Calculated properties

Compound; Space group; Functional; Calculated band gap [eV]
LaO₉P₃; #20; HSE06; 7.50